DFT results

r2SCAN predicts that IrY3C4 (C2/m, #12) has an interband ε2 at 0.5 eV of 40, an interband ε2 at 0.75 eV of 37, an interband ε2 at 1 eV of 31, an interband ε2 at 1.25 eV of 24, an interband ε2 at 1.5 eV of 22 and an interband ε2 at 2 eV of 13. r2SCAN predicts that La2RuAl3 (P63/mmc) has an interband ε2 at 3 eV of 18 and an interband ε2 at 5 eV of 6.7.